First-principles data

OV⁰ in strained 3C-SiC with ε = (+0.3%, +0.3%, 0%)
functional: r2SCAN with broken-symmetry determinants
energy of the S = 0 state relative to the S = 1 state: 0.19 eV